## Ca<sub>2</sub>GeS<sub>3</sub> [P-3m1, No. 164]
DFT-r2SCAN results
unit cell volume: 133.6 Å³
number of atoms in the cell: 6

## Be<sub>2</sub>NiCo [Fm-3m, No. 225]
MACE-MPA-0 (machine-learned potential) results
unit cell volume: 140.9 Å³
number of formula units Z: 4